Task: estimate the r²SCAN result for YNi₅Sb₃ (Cmcm).
Answer: electrons per atom (filled shells, Sb 5p) 3.7 and band centre from the Fermi level (filled shells, Sb 5p) -4.18 eV

Q: What does r²SCAN give for HfRu2IrB (P4/mmm)?
A: The electrons per atom (filled shells, Hf 5d) is 2.7, the band centre from the Fermi level (filled shells, Hf 5d) is -3.00 eV, the electrons per atom (filled shells, Ru 4d) is 7.3, the band centre from the Fermi level (filled shells, Ru 4d) is -2.81 eV, the electrons per atom (filled shells, Ir 5d) is 7.8 and the band centre from the Fermi level (filled shells, Ir 5d) is -3.72 eV.

Task: estimate the r²SCAN+rVV10 result for SnGeSe3 (P-31m).
Answer: electrons per atom (filled shells, Se 4p) 4.4 and band centre from the Fermi level (filled shells, Se 4p) -3.15 eV

Task: estimate the r²SCAN+rVV10 result for Ag₂Hg₂I₃ (C2/m).
Answer: electrons per atom (filled shells, Ag 4d) 9.9, band centre from the Fermi level (filled shells, Ag 4d) -3.82 eV, electrons per atom (filled shells, Hg 5d) 10, band centre from the Fermi level (filled shells, Hg 5d) -6.51 eV, electrons per atom (filled shells, I 5p) 5.5 and band centre from the Fermi level (filled shells, I 5p) -2.66 eV

Task: estimate the r²SCAN result for TiTaGeC (P6̄m2).
Answer: electrons per atom (filled shells, Ti 3d) 2.9, band centre from the Fermi level (filled shells, Ti 3d) -2.85 eV, electrons per atom (filled shells, Ta 5d) 4.0, band centre from the Fermi level (filled shells, Ta 5d) -3.80 eV, electrons per atom (filled shells, Ge 4s) 1.4 and band centre from the Fermi level (filled shells, Ge 4s) -9.10 eV

Q: What does r²SCAN give for Pd₆ZnSb (P4/mmm)?
A: The electrons per atom (filled shells, Sb 5p) is 3.0 and the band centre from the Fermi level (filled shells, Sb 5p) is -4.80 eV.

Q: What does r²SCAN give for Ba₂PdAu₇ (P4̄m2)?
A: The electrons per atom (filled shells, Ba 5p) is 6.0, the band centre from the Fermi level (filled shells, Ba 5p) is -13.55 eV, the electrons per atom (filled shells, Pd 4d) is 9.6, the band centre from the Fermi level (filled shells, Pd 4d) is -1.97 eV, the electrons per atom (filled shells, Au 5d) is 9.8 and the band centre from the Fermi level (filled shells, Au 5d) is -4.17 eV.

Task: estimate the r²SCAN+rVV10 result for Cs₂Sn₂SeS₂ (C2/m).
Answer: electrons per atom (filled shells, Cs 5p) 6.0, band centre from the valence band top (filled shells, Cs 5p) -9.25 eV, electrons per atom (filled shells, Sn 5s) 1.7, band centre from the valence band top (filled shells, Sn 5s) -6.52 eV, electrons per atom (filled shells, Sn 5p) 2.0 and electrons per atom (filled shells, Se 4p) 4.9

Task: estimate the r²SCAN result for CsPb₂F₇ (Cmmm).
Answer: electrons per atom (filled shells, Cs 5p) 6.0, band centre from the Fermi level (filled shells, Cs 5p) -6.64 eV, electrons per atom (filled shells, Pb 6s) 1.4, band centre from the Fermi level (filled shells, Pb 6s) -5.97 eV, electrons per atom (filled shells, Pb 6p) 0.7 and band centre from the Fermi level (filled shells, Pb 6p) -4.99 eV

Q: What does r²SCAN give for Ti5Zn4Ga (P4/mmm)?
A: The electrons per atom (filled shells, Ti 3d) is 3.1, the band centre from the Fermi level (filled shells, Ti 3d) is -1.56 eV, the electrons per atom (filled shells, Zn 3d) is 9.9, the band centre from the Fermi level (filled shells, Zn 3d) is -7.26 eV, the electrons per atom (filled shells, Ga 4s) is 1.1 and the band centre from the Fermi level (filled shells, Ga 4s) is -7.02 eV.

Task: estimate the r²SCAN+rVV10 result for PdZrSe2 (P21/c).
Answer: electrons per atom (filled shells, Pd 4d) 9.1, band centre from the valence band top (filled shells, Pd 4d) -3.26 eV, electrons per atom (filled shells, Zr 4d) 2.8, band centre from the valence band top (filled shells, Zr 4d) -3.19 eV, electrons per atom (filled shells, Se 4p) 4.5 and band centre from the valence band top (filled shells, Se 4p) -3.21 eV

Task: estimate the r²SCAN result for V₂NiRu (P4/mmm).
Answer: electrons per atom (filled shells, V 3d) 3.9, band centre from the Fermi level (filled shells, V 3d) -2.07 eV, electrons per atom (filled shells, Ni 3d) 8.8, band centre from the Fermi level (filled shells, Ni 3d) -2.31 eV, electrons per atom (filled shells, Ru 4d) 7.4 and band centre from the Fermi level (filled shells, Ru 4d) -3.10 eV

Task: estimate the r²SCAN result for YPd3Sb2 (C2/m).
Answer: electrons per atom (filled shells, Sb 5p) 3.5 and band centre from the Fermi level (filled shells, Sb 5p) -3.90 eV

Task: estimate the r²SCAN+rVV10 result for Rb₂CeAcTe₄ (P2/m).
Answer: electrons per atom (filled shells, Ac 5f) 0.4, band centre from the valence band top (filled shells, Ac 5f) -2.64 eV, electrons per atom (filled shells, Te 5s) 1.7, band centre from the valence band top (filled shells, Te 5s) -10.21 eV, electrons per atom (filled shells, Te 5p) 4.8 and band centre from the valence band top (filled shells, Te 5p) -1.86 eV

Task: estimate the r²SCAN+rVV10 result for CsSrInBr₆ (P312).
Answer: electrons per atom (filled shells, Cs 5p) 6.0, band centre from the valence band top (filled shells, Cs 5p) -6.22 eV, electrons per atom (filled shells, In 5s) 0.9, band centre from the valence band top (filled shells, In 5s) -5.13 eV, electrons per atom (filled shells, In 5p) 1.5 and electrons per atom (filled shells, Br 4p) 5.6

Task: estimate the r²SCAN result for Y₃Ni₄B₄C₃ (I4/mmm).
Answer: electrons per atom (filled shells, Y 4d) 1.9, band centre from the Fermi level (filled shells, Y 4d) -3.63 eV, electrons per atom (filled shells, Ni 3d) 8.8, band centre from the Fermi level (filled shells, Ni 3d) -2.54 eV, electrons per atom (filled shells, B 2p) 2.6 and band centre from the Fermi level (filled shells, B 2p) -4.85 eV

Q: What does r²SCAN give for YbBe₁₃ (Fm3̄c)?
A: The electrons per atom (filled shells, Yb 5d) is 1.8, the band centre from the Fermi level (filled shells, Yb 5d) is -3.12 eV, the electrons per atom (filled shells, Yb 4f) is 13.6 and the band centre from the Fermi level (filled shells, Yb 4f) is -0.30 eV.

Task: estimate the r²SCAN result for TiTa₂V₂B₆ (Cmmm).
Answer: electrons per atom (filled shells, Ti 3d) 2.9, band centre from the Fermi level (filled shells, Ti 3d) -3.17 eV, electrons per atom (filled shells, Ta 5d) 4.0, band centre from the Fermi level (filled shells, Ta 5d) -3.54 eV, electrons per atom (filled shells, V 3d) 3.9 and band centre from the Fermi level (filled shells, V 3d) -2.46 eV

Q: What does r²SCAN give for GdNi₂GeSi (I4mm)?
A: The electrons per atom (filled shells, Gd 5d) is 2.3, the band centre from the Fermi level (filled shells, Gd 5d) is -2.88 eV, the electrons per atom (filled shells, Gd 4f) is 7.0, the band centre from the Fermi level (filled shells, Gd 4f) is -5.07 eV, the electrons per atom (filled shells, Ni 3d) is 8.9 and the band centre from the Fermi level (filled shells, Ni 3d) is -2.20 eV.

Q: What does r²SCAN give for Ru₂Sn₃ (Pcca)?
A: The electrons per atom (filled shells, Ru 4d) is 7.6, the band centre from the Fermi level (filled shells, Ru 4d) is -2.52 eV, the electrons per atom (filled shells, Sn 5s) is 1.4, the band centre from the Fermi level (filled shells, Sn 5s) is -7.86 eV, the electrons per atom (filled shells, Sn 5p) is 2.4 and the band centre from the Fermi level (filled shells, Sn 5p) is -3.86 eV.

Task: estimate the r²SCAN result for La5Sn3Cl (P63/mcm).
Answer: electrons per atom (filled shells, Sn 5p) 3.0, band centre from the Fermi level (filled shells, Sn 5p) -1.53 eV, electrons per atom (filled shells, Cl 3p) 5.3 and band centre from the Fermi level (filled shells, Cl 3p) -6.56 eV

Task: estimate the r²SCAN result for YScTa₂Ge₂ (P4mm).
Answer: electrons per atom (filled shells, Ge 4s) 1.3, band centre from the Fermi level (filled shells, Ge 4s) -9.06 eV, electrons per atom (filled shells, Ge 4p) 3.2 and band centre from the Fermi level (filled shells, Ge 4p) -2.85 eV

Task: estimate the r²SCAN+U result for PbCrO₃ (Pm3̄m).
Answer: electrons per atom (filled shells, Pb 6s) 1.8, band centre from the Fermi level (filled shells, Pb 6s) -5.77 eV, electrons per atom (filled shells, Pb 6p) 0.9, band centre from the Fermi level (filled shells, Pb 6p) -3.77 eV, electrons per atom (filled shells, Cr 3d) 4.0 and band centre from the Fermi level (filled shells, Cr 3d) -3.24 eV

Q: What does r²SCAN give for NbFe4Ni (F-43m)?
A: The electrons per atom (filled shells, Nb 4d) is 4.4, the band centre from the Fermi level (filled shells, Nb 4d) is -2.77 eV, the electrons per atom (filled shells, Fe 3d) is 6.8, the band centre from the Fermi level (filled shells, Fe 3d) is -2.66 eV, the electrons per atom (filled shells, Ni 3d) is 8.8 and the band centre from the Fermi level (filled shells, Ni 3d) is -2.10 eV.

Q: What does r²SCAN give for Gd₂YPt₂CuIn₃ (Amm2)?
A: The electrons per atom (filled shells, Pt 5d) is 9.0, the band centre from the Fermi level (filled shells, Pt 5d) is -3.37 eV, the electrons per atom (filled shells, Cu 3d) is 9.7, the band centre from the Fermi level (filled shells, Cu 3d) is -3.34 eV, the electrons per atom (filled shells, In 5s) is 1.2 and the band centre from the Fermi level (filled shells, In 5s) is -5.83 eV.

Q: What does r²SCAN give for RbH2PO4 (I-42d)?
A: The electrons per atom (filled shells, O 2p) is 5.1 and the band centre from the valence band top (filled shells, O 2p) is -2.38 eV.

Q: What does r²SCAN give for Ca₄FeN₄ (Ibca)?
A: The electrons per atom (filled shells, Fe 3d) is 6.2, the band centre from the valence band top (filled shells, Fe 3d) is -3.36 eV, the electrons per atom (filled shells, N 2p) is 4.6 and the band centre from the valence band top (filled shells, N 2p) is -2.45 eV.

Task: estimate the r²SCAN+rVV10 result for C7H7CeN2O8 (P-1).
Answer: electrons per atom (filled shells, Ce 5d) 1.1, band centre from the valence band top (filled shells, Ce 5d) -6.19 eV, electrons per atom (filled shells, Ce 4f) 1.1, band centre from the valence band top (filled shells, Ce 4f) -0.40 eV, electrons per atom (filled shells, C 2p) 2.0 and band centre from the valence band top (filled shells, C 2p) -7.59 eV

Q: What does r²SCAN give for PbCd₂ZnF₈ (P2/m)?
A: The electrons per atom (filled shells, Pb 6s) is 1.9, the band centre from the valence band top (filled shells, Pb 6s) is -4.39 eV, the electrons per atom (filled shells, Pb 6p) is 0.6, the band centre from the valence band top (filled shells, Pb 6p) is -3.48 eV, the electrons per atom (filled shells, Cd 4d) is 10 and the band centre from the valence band top (filled shells, Cd 4d) is -5.92 eV.

Task: estimate the r²SCAN result for Sc₂AgGa₂ (P4/mbm).
Answer: electrons per atom (filled shells, Ga 4p) 2.6 and band centre from the Fermi level (filled shells, Ga 4p) -2.48 eV

Task: estimate the r²SCAN+rVV10 result for KSr2AcS4 (P2/m).
Answer: electrons per atom (filled shells, K 3p) 6.0, band centre from the valence band top (filled shells, K 3p) -12.24 eV, electrons per atom (filled shells, Ac 6d) 1.8, electrons per atom (filled shells, Ac 5f) 0.5, band centre from the valence band top (filled shells, Ac 5f) -2.18 eV and electrons per atom (filled shells, S 3p) 5.2

Task: estimate the r²SCAN result for IrPtZn2 (P4/mmm).
Answer: electrons per atom (filled shells, Ir 5d) 8.5, band centre from the Fermi level (filled shells, Ir 5d) -2.33 eV, electrons per atom (filled shells, Pt 5d) 9.3, band centre from the Fermi level (filled shells, Pt 5d) -3.29 eV, electrons per atom (filled shells, Zn 3d) 10 and band centre from the Fermi level (filled shells, Zn 3d) -7.05 eV